First-principles data

According to DFT-PBE, Pb2PtMoH12 [C2/m, #12] has a volume of the conventional unit cell of 379.5 Å³ and a number of atoms in the cell of 32.
At the DFT-r2SCAN level, TiMnPt2Ga2 [P-3m1] shows a volume of the conventional unit cell (Z = 1) of 90.60 Å³ and a volume per atom of 15.10 Å³.
According to DFT-r2SCAN, Cu2SiTe3 [Cc, #9] has a volume of the conventional unit cell of 623.8 Å³, a number of formula units Z of 4 and a volume per atom of 25.99 Å³.
At the DFT-HSE06 level, ScIn4N5 [I-4m2, #119] shows a volume of the conventional unit cell of 304.8 Å³ and a number of formula units Z of 2.
According to PET-MAD-S 1.6 (machine-learned potential), Cd2H3F [Pn-3m, #224] has a volume of the conventional unit cell of 139.9 Å³ and a number of formula units Z of 2.
At the DFT-r2SCAN level, La4RhLi2In [R-3m, #166] shows a volume of the conventional unit cell (hexagonal axes, Z = 3) of 659.9 Å³.
At the DFT-r2SCAN level, Ca2AuN [Cmcm] shows a volume of the conventional unit cell of 316.2 Å³ and a number of atoms in the cell of 16.
At the DFT (LDA) level, Hf2VC2 [R-3m, #166] shows a volume of the conventional unit cell (hexagonal axes, 15 atoms) of 190.0 Å³ and a volume per atom of 12.67 Å³.
According to SCAN, Ga4As3P [P-43m, #215] has a volume of the conventional unit cell of 176.9 Å³ and a number of formula units Z of 1.
According to HSEsol, LaGa6 [P4/mmm, #123] has a volume of the conventional unit cell of 138.5 Å³ and a number of formula units Z of 1.
According to GFN1-xTB (tight binding), Ge7Si3 [R3m, #160] has a volume of the conventional unit cell (hexagonal axes) of 708.5 Å³, a number of formula units Z of 3 and a volume per atom of 23.62 Å³.
According to MACE-MPA-0 (machine-learned potential), RuRh3 [Pm-3m, #221] has a volume of the conventional unit cell (4 atoms) of 56.38 Å³.